A (0001)-oriented surface of hexagonal Rh5B4 [P6_3/mmc] was studied in DFT-r2SCAN, where its workfunction equals 4.58 eV. Within r²SCAN with spin–orbit coupling, CB electrons in AlSb is found to have a thermopower at 900 K for a doping level of 1e+18 cm⁻³ of -686 μV K⁻¹, a thermopower at 900 K for a doping level of 1e+19 cm⁻³ of -490 μV K⁻¹, a thermopower at 900 K for a doping level of 1e+20 cm⁻³ of -298 μV K⁻¹ and a thermopower at 900 K for a doping level of 1e+21 cm⁻³ of -143 μV K⁻¹. monoclinic Ga2Te5 [C2/m] (temperature: 600, bands: hse06, carriers: holes, doping: 19) was studied in phonons at Γ and the response to a field (r²SCAN+rVV10), where its zero-frequency dielectric constant ε(0) given to AMSET equals 30.4 and its effective polar optical phonon energy equals 17 meV. Within Stillinger-Weber (force field), trigonal ordered Cd0.625Hg0.375S [P3m1] (P3m1 ordered phase, 38% dissimilar pairs) is found to have a ΔE relative to the P3m1 ordered structure (25% unlike pairs) of 0.002 meV atom⁻¹. orthorhombic ZnGeN2 (temperature: 300) was studied in Boltzmann equation in the hybrid HSE06, where its average lattice thermal conductivity at room temperature from the Boltzmann transport equation (HSE06) equals 64.75 W m-1 K-1, its smallest eigenvalue of κ_lat (HSE06, phonon BTE, T = 300 K) equals 62.75 W m-1 K-1, its max/min LTC anisotropy at room temperature (DFT-HSE06 + BTE) equals 1.09, its avg. phonon linewidth/frequency (300 K, BTE, HSE06) equals 0.71 % and its off-diagonal fraction κ_OD/κ_L at room temperature from phonon Boltzmann transport at the HSE06 level equals 0.34 %. A B vacancy in monoclinic SrB2S4 [P2_1/c] (4e site (0.47, 0.58, 0.57)) was studied in r²SCAN with HSE06 band edges (remark: further charges may be stable), where its unpaired electron number in the q = +1 state equals 0.00, its unpaired electron number in the q = -1 state equals 0.00, its unpaired electron number in the q = -2 state equals 1 and its unpaired electron number in the q = -3 state equals 0.00. Na2LiBiCl6 [R3] was studied in r²SCAN+rVV10, where its E above hull equals 14 meV atom⁻¹, its cohesive energy per atom equals 3.19 eV per atom, its theoretical density equals 3.21 g/cm^3 and its formation energy with SOC equals -1.718 eV per atom. a WSe2 (0001)/Ba3V2O8 (0001) heterostructure was studied in r²SCAN+rVV10 with HSE06 band edges, where its valence band offset E_v(WSe2) − E_v(Ba3V2O8) equals 0.701 eV and its conduction band offset E_c(WSe2) − E_c(Ba3V2O8) equals -3.23 eV. SrMnO3 [C2221] was studied in DFT-r2SCAN, where its mean local plus induced spin moment per Mn atom equals 2.86 μ_B. Within r²SCAN+rVV10, trigonal Pd3TeSSe4 [P3m1] is found to have an a of 3.780 Å, a unit-cell edge length c of 14.67 Å, a theoretical density of 7.272 g/cm^3 and a nearest-neighbor distance averaged over all atoms of 2.531 Å. trigonal La2Tc3O9 [P-3c1] was studied in r²SCANh, where its largest site-resolved magnetic moment equals 1.63 μ_B, its magnetization equals 0.00 T and its FM stabilisation energy against the most favourable competing order equals -282 meV per magnetic atom. Within DFT-r2SCAN, tetragonal Y2ScMgN [P4/mmm] is found to have an enthalpy of formation of -0.86 eV per atom.